Computed values

[r2SCAN+rVV10 with HSE06 band edges] GeTe(110) (Fm-3m)/CuInS2(101) (I-42d) interface: barrier height for holes going from GeTe to CuInS2 = 0.75 eV, barrier height for electrons going from CuInS2 to GeTe = -0.15 eV
[r2SCAN+rVV10 with HSE06 band edges] Rb3AuO(110) (Pm-3m)/BiAlO3(11-20) (R3c) interface: barrier height for holes going from Rb3AuO to BiAlO3 = 1.57 eV
[r2SCAN+rVV10 with HSE06 band edges] ZnS(110) (F-43m)/BeSe(110) (F-43m) interface: barrier height for holes going from ZnS to BeSe = -0.540 eV, barrier height for electrons going from BeSe to ZnS = -0.471 eV
[r2SCAN+rVV10 with HSE06 band edges] Rh2S3(010) (Pbcn)/As2Se3(010) (P21/c) interface: barrier height for holes going from Rh2S3 to As2Se3 = 0.07 eV, barrier height for electrons going from As2Se3 to Rh2S3 = -0.75 eV
[r2SCAN+rVV10 with HSE06 band edges] Cmc21 K2S3(010) on Fm-3m MgS(100): barrier height for holes going from K2S3 to MgS = 0.29 eV, barrier height for electrons going from MgS to K2S3 = -1.18 eV
[r2SCAN+rVV10 with HSE06 band edges] LaYO3(100) (Pnma)/ZnSnAs2(110) (I-42d) interface: barrier height for holes going from LaYO3 to ZnSnAs2 = -2.45 eV, barrier height for electrons going from ZnSnAs2 to LaYO3 = 3.26 eV
[r2SCAN+rVV10 with HSE06 band edges] P-4m2 HgCdTe2(100) [zincblende (110)] on P-4m2 InGaSb2(100) [zincblende (110)], fit 3 (remark: not checked against measurements): barrier height for holes going from HgCdTe2 to InGaSb2 = -0.57 eV, barrier height for electrons going from InGaSb2 to HgCdTe2 = -0.25 eV
[r2SCAN+rVV10 with HSE06 band edges] Si2N2O(110) (Cmc21)/Ag2GeO3(010) (P212121) interface: barrier height for holes going from Si2N2O to Ag2GeO3 = -0.78 eV, barrier height for electrons going from Ag2GeO3 to Si2N2O = 4.64 eV
[r2SCAN+rVV10 with HSE06 band edges] BaTiO3(010) (Amm2)/P2O5(100) (Pnma) interface: barrier height for holes going from BaTiO3 to P2O5 = 1.80 eV, barrier height for electrons going from P2O5 to BaTiO3 = -2.30 eV
[r2SCAN+rVV10 with HSE06 band edges] PbTiO3(100) (P4mm)/MgGeP2(001) (I-42d) interface: barrier height for holes going from PbTiO3 to MgGeP2 = -1.20 eV, barrier height for electrons going from MgGeP2 to PbTiO3 = -0.428 eV
[r2SCAN+rVV10 with HSE06 band edges] P63/mmc WS2(0001) on Pnma GdGaO3(110) (remark: 4f levels left out): barrier height for holes going from WS2 to GdGaO3 = 2.39 eV, barrier height for electrons going from GdGaO3 to WS2 = -1.93 eV
[r2SCAN+rVV10 with HSE06 band edges] Cu2ZnGeTe4(100) (I-4)/SrF2(110) (Fm-3m) interface: barrier height for holes going from Cu2ZnGeTe4 to SrF2 = 4.03 eV, barrier height for electrons going from SrF2 to Cu2ZnGeTe4 = -4.65 eV